Calculated properties

compound, symmetry, functional, sizes of the largest moments within atomic spheres (Fe) [μB], sizes of the largest moments within atomic spheres (Cr) [μB], sizes of the largest moments within atomic spheres (O) [μB]
rhombohedral Zn2Fe3CrO8, R-3m, HSE06, 4.05, 2.47, 0.30